With PBEsol, we obtain for Al4 Sb3 Se1 (Pmm2, no. 25) (on the lattice of Sc4Sb3Se) a frequency of the lowest Γ-point optical mode (negative values denote imaginary frequencies) of -48.63 1/cm. Calculations on barium calcium cobalt oxide (Ba₃CaCo₂O₈) (P3̄m1, no. 164) with r²SCAN+U yield an electron density-of-states effective mass of 14 m₀, an effective density of states at the conduction band edge at 300 K of 1.3e+21 cm⁻³, an energy of the next same-spin conduction band above the lowest conduction band of 0.00 eV, a mh* of 5.2 m₀, a DOS effective mass m*_DOS (holes) of 14 m₀ and a Nv at 300 K of 1.2e+21 cm⁻³. Calculations on V₃Rh intermetallic (Immm, no. 71) with r2SCAN yield a plasma energy of 3.92 eV, a root mean square (RMS) electron velocity on the Fermi surface of 3.13 ×10⁵ m/s, a ρ·λ of 11.3 ×10⁻¹⁶ Ω m², a minimum unscreened plasma frequency of 3.47 eV, a highest plasma frequency ωp in any direction of 4.19 eV and a product of bulk resistivity and mean free path (ρ0λ) along the optimal axis of 9.69 ×10⁻¹⁶ Ω m². Calculations on lanthanum palladium zinc germanide (La₂PdZn₄Ge₃) (P4̄m2, no. 115) with r2SCAN yield a CIELAB lightness L* of 79, a CIELAB red-green coordinate a* of -1, a CIELAB yellow-blue coordinate b* of 2 and a chroma in the CIE L*a*b* colour space of 2. With r²SCAN+D3(BJ), we obtain for At2 I1 (C2, no. 5) (remark: without LO-TO splitting) a highest phonon wavenumber at q = 0 (without LO–TO splitting) of 127 1/cm. Calculations on lanthanum erbium sulfide (LaEr₃S₆) (P2₁/m, no. 11) with r2SCAN yield a shear modulus of elasticity of 37.9 GPa, an E of 97.9 GPa, a Poisson coefficient of 0.29, a volumetric mass density of 5.89 g/cm3, a bulk modulus −V(∂P/∂V) of 78.1 GPa and a universal anisotropy index A^U of 0.21. Calculations on lithium plutonium bromide (Li₃Pu₂Br₈) (P1̄, no. 2) with r²SCAN+rVV10 yield a spontaneous magnetization of 0.35 T. With SevenNet-l3i5 (machine-learned potential), we obtain for Ga3 In1 P2 Sb2 (Pm, no. 6) (-3% uniaxial strain along [100]) a frequency of the lowest Γ-point optical mode (negative values denote imaginary frequencies) of 37.87 1/cm. Calculations on Ge4 P4 Ru1 (P1, no. 1) with LDA yield a calculated bandgap of 0.95 eV. With r²SCAN+rVV10, we obtain for Ba4 Fe2 I5 S4 (I4/m, no. 87) (at 300 K) a Λ_median of heat-carrying phonons of 7.9 nm, a median vg (heat carriers) of 1.6 km s⁻¹ and a median lifetime of heat-carrying phonons of 6.4 ps. With r²SCAN+rVV10 shifted to the HSE06 gap, we obtain for copper aluminum chloride (CuAlCl₅) (C2/c, no. 15) a RI (long-wavelength limit) of 1.91, a high-frequency dielectric constant of 3.66, a 589 nm refractive index of 2.12, a birefringence in the long-wavelength limit of 0.312, an optical birefringence at 589 nm of 0.572 and a photon energy hν at the 1 per micron onset of direct absorption of 2.53 eV. Calculations on LaCo2BSi (I4mm) with PET-OMat-S (machine-learned potential) yield a maximum zone-centre phonon frequency ω_max of the modelled cell of 579.0 1/cm. Calculations on calcium uranium sulfide (Ca₂US₄) (Pbam, no. 55) with r2SCAN yield an unsigned on-site spin magnetic moment (U, w/ SOC) of 1.78 μ_B and a net spin magnetisation including spin-orbit coupling of 1.89 μB per formula unit. With r2SCAN, we obtain for a (111) slab of TaMnIrPt intermetallic (Pmmm, no. 47) (outermost layer TaMnIrPt, subsurface TaMnIrPt) an E_vac − EF of 4.71 eV. With r2SCAN, we obtain for As1 Gd1 O1 Zn1 (P4/nmm, no. 129) a convex hull distance ΔE_hull of 0.0 meV/atom, a cohesive energy of the solid of 4.80 eV/atom and a volumetric mass density of 7.42 g/cm3. With r²SCAN+rVV10, we obtain for Mg(NO₃)₂·2H₂O (P2₁/c, no. 14) a shear modulus of elasticity of 18.7 GPa, an E of 45.6 GPa, a Poisson coefficient of 0.22, a volumetric mass density of 2.16 g/cm3, a bulk modulus −V(∂P/∂V) of 26.7 GPa and a universal anisotropy index A^U of 0.78. Experiment gives it a density of 2.03 g/cm³. With r²SCAN+rVV10, we obtain for the Ga4 Ge1 Sb2 Te1(102) surface (I4̄2m, no. 121) a surface IP of 4.79 eV. With r²SCAN+rVV10, we obtain for the tetragonal TeO₂(110)/monoclinic YTaO₄(010) interface a W_sep of 0.536 J/m², a minimum interfacial distance of 2.22 Å and an interface dipole potential step ΔV of -1.07 eV. Calculations on cesium thorium arsenide (CsTh₂As₃) (P3̄m1, no. 164) (elements: metals) with r²SCAN+rVV10 yield a minimum anti-site pair energy of 4.47 eV. Calculations on sodium cadmium oxide (Na₆CdO₄) (P4₂/nmc, no. 137) (at 300 K) with r2SCAN yield a frequency at 50% cumulative lattice thermal conductivity for 100 nm grains of 60 1/cm and a frequency at 90% cumulative lattice thermal conductivity for 100 nm grains of 210 1/cm. With r²SCAN+U, we obtain for ytterbium manganese oxide (Yb₅Mn₂O₁₂) (C2/m, no. 12) a volumetric mass density of 8.52 g/cm3. With PBEsol, we obtain for magnesium mercury oxide (Mg₂HgO₃) (Pmmm, no. 47) a frequency of the lowest Γ-point optical mode (negative values denote imaginary frequencies) of -47.05 1/cm. Calculations on ordered Mg₀.₅Cd₀.₅Te (P4̄m2, no. 115) with r²SCAN+rVV10 yield a Mg phonon band center of 228 1/cm, a Cd phonon band center of 94 1/cm and a Te phonon band center of 100 1/cm. With r2SCAN, we obtain for güggenite (MgCu₂O₃) (+3% shear strain between [100] and [001]) a mean NN distance of 1.934 Å, a minimum distance from O to its nearest neighbors of 1.904 Å and a distance from oxygen to the furthest atom in its first coordination sphere of 2.145 Å. With r2SCAN, we obtain for zirconium osmium arsenide (ZrOsAs) (P6̄2m, no. 189) an imaginary part of the interband dielectric function at 3 eV of 19 and an imaginary part of the interband dielectric function at 5 eV of 10. With r2SCAN, we obtain for Ca2PtInO6 (P21/c) a bulk modulus K of 160 GPa. Calculations on PdAu₆In₂ intermetallic (C2/m, no. 12) with r2SCAN yield an unscreened Drude plasma energy of 6.92 eV, a minimum principal-axis bare plasma energy ħω_p,min of 6.23 eV, a negative of the ratio of the real to the imaginary part of the permittivity at 633 nm of 1.1, an opaque-surface solar absorptance α_sol of 25 %, a luminous transmittance of a 10 nm thick film of 36 % and a bandwidth of hyperbolic dispersion of 0.00 eV. With r²SCAN+U, we obtain for magnesium zinc manganese oxide (MgZn₂Mn₃O₈) (P1, no. 1) a highest spin moment in any atom-centred sphere of 3.36 μ_B. With PBEsol, we obtain for bcc gold a density of states N(E) averaged over approximately EF ± 0.4 eV of 0.277 states/eV per atom, a c11 of 168.1 GPa, a c12 of 178.2 GPa and a c44 of 72.52 GPa. Calculations on strontium plutonium oxide (Sr₃PuO₆) (R3̄, no. 148) with r²SCAN+U yield a spontaneous magnetization of 0.13 T. Calculations on gadolinium cobalt scandium oxide (Gd₇CoSc₈O₁₆) (R3̄m, no. 166) with r2SCAN yield a shear modulus of elasticity of 51 GPa and an E of 133 GPa. Calculations on Cl migration by the interstitial mechanism in HfSiO4 (zircon-type, charge +1) with RPA+ on r²SCAN's orbitals (remark: The lowest form's or the saddle's largest moves, in the smaller cell and then in HSE06, add up to over 0.8 Å, so HSE06's value is less sure; this method missed its lab check) yield an activation energy for migration along [0 0 1] of 0.31 eV.